DFT results

Co₂Hf₃Ta₂ (space group C2/m, monoclinic); PBEsol+DMFT; Sommerfeld coefficient γ 15.813 mJ/(mol K²)
magnesium hafnium zirconium oxide glass (Hf/(Mg+Hf+Zr) = 0.31, Zr/(Mg+Hf+Zr) = 0.24); r2SCAN+rVV10 (remark: a learned potential made the glass); vibrational contribution to the entropy at 300 K 2.23 k_B per atom; zero-point energy 69.2 meV per atom
BiCo2BP2O10 (space group P21/m); r2SCAN+U; vibrational entropy S_vib at T = 50 K 16 J/(mol K); vibrational entropy S_vib at T = 100 K 62 J/(mol K); vibrational entropy S_vib at T = 200 K 166 J/(mol K); vibrational entropy S_vib at T = 298 K 258 J/(mol K); vibrational entropy S_vib at T = 600 K 470 J/(mol K); vibrational entropy S_vib at T = 1000 K 656 J/(mol K)
Mn2Pt3Al (space group Cmmm); r²SCAN; E above hull 11 meV per atom; E_coh 5.38 eV per atom; DOS at EF 0.20 per eV per atom; unrenormalised electronic heat capacity coefficient 2.82 mJ/(mol K²); volumetric mass density 13.67 g/cm³; heat of formation with spin-orbit effects included -0.840 eV per atom
CsGa3S5 (space group P21/c); r2SCAN+rVV10; vibrational entropy S_vib at T = 50 K 43.2 J/(mol K); vibrational entropy S_vib at T = 100 K 108.9 J/(mol K); vibrational entropy S_vib at T = 200 K 215.1 J/(mol K); vibrational entropy S_vib at T = 298 K 291.6 J/(mol K); vibrational entropy S_vib at T = 600 K 440.1 J/(mol K); vibrational entropy S_vib at T = 1000 K 552.6 J/(mol K)
Cu₂NbSe₄ (space group P4̄2m, tetragonal); r2SCAN+rVV10; E above hull 99 meV per atom; E_coh 4.19 eV per atom; DOS at EF 0.59 per eV per atom; unrenormalised electronic heat capacity coefficient 9.80 mJ/(mol K²); volumetric mass density 5.32 g/cm³
La2AgZn4Si3 (space group P-4m2); r²SCAN; E above hull 42 meV per atom; E_coh 3.53 eV per atom; DOS at EF 0.24 per eV per atom; unrenormalised electronic heat capacity coefficient 5.6 mJ/(mol K²); volumetric mass density 6.40 g/cm³
SnTa (space group P2₁3, cubic); r²SCAN; lowest ω_opt(Γ) (< 0 if imaginary) 72.47 cm^-1; mean linear thermal expansivity at 300 K 8.496 ppm/°C; Grüneisen γ(300 K) 1.969; constant-pressure heat capacity at 300 K 49.22 J/(mol K); entropy at 298.15 K 77.34 J/(mol K)
Y₂Hf₂O₇ glass; r2SCAN+rVV10 (remark: a learned potential made the glass); vibrational contribution to the entropy at 300 K 2.54 k_B per atom; zero-point energy 63.2 meV per atom
AgF₆Tl₂ (space group P4₂/mnm, tetragonal); r²SCAN; E above hull 82 meV per atom; E_coh 3.13 eV per atom; DOS at EF 0.14 per eV per atom; unrenormalised electronic heat capacity coefficient 3.06 mJ/(mol K²); volumetric mass density 6.85 g/cm³; heat of formation with spin-orbit effects included -1.727 eV per atom
CsOPaS₂ (space group P2₁/m, monoclinic); r2SCAN+rVV10; constant-volume heat capacity (Cv, 50 K) 45.5 J/(mol K); constant-volume heat capacity (Cv, 100 K) 78.5 J/(mol K); constant-volume heat capacity (Cv, 200 K) 104.0 J/(mol K); constant-volume heat capacity (Cv, 298 K) 113.0 J/(mol K); constant-volume heat capacity (Cv, 600 K) 121.0 J/(mol K); constant-volume heat capacity (Cv, 1000 K) 123.5 J/(mol K)
columbite-type magnesium metavanadate (MgV2O6); r²SCAN; vibrational entropy S_vib at T = 50 K 3.6 J/(mol K); vibrational entropy S_vib at T = 100 K 23.4 J/(mol K); vibrational entropy S_vib at T = 200 K 81.9 J/(mol K); vibrational entropy S_vib at T = 298 K 137.7 J/(mol K); vibrational entropy S_vib at T = 600 K 267.3 J/(mol K); vibrational entropy S_vib at T = 1000 K 374.4 J/(mol K); vs experiment: MgV2O6 (C2/m): standard entropy = 160.67 J/(mol K) (298 K)
TiAgAl5 (space group P4/mmm); PBEsol+DMFT; Sommerfeld coefficient γ 7.063 mJ/(mol K²)
Ni₅Si₃U (space group Pnma, orthorhombic); r²SCAN; E above hull 0.0 meV per atom; E_coh 5.34 eV per atom; DOS at EF 0.67 per eV per atom; unrenormalised electronic heat capacity coefficient 14.31 mJ/(mol K²); volumetric mass density 8.79 g/cm³; heat of formation with spin-orbit effects included -0.603 eV per atom
NaLa2(CO3)3F (space group P-6m2); r²SCAN; vibrational entropy S_vib at T = 50 K 22 J/(mol K); vibrational entropy S_vib at T = 100 K 86 J/(mol K); vibrational entropy S_vib at T = 200 K 214 J/(mol K); vibrational entropy S_vib at T = 298 K 310 J/(mol K); vibrational entropy S_vib at T = 600 K 522 J/(mol K); vibrational entropy S_vib at T = 1000 K 702 J/(mol K)
AgAu₃Sr₂ (space group Cm, monoclinic); r²SCAN; E above hull 0.0 meV per atom; E_coh 3.47 eV per atom; DOS at EF 0.28 per eV per atom; unrenormalised electronic heat capacity coefficient 4.02 mJ/(mol K²); volumetric mass density 9.75 g/cm³; heat of formation with spin-orbit effects included -0.678 eV per atom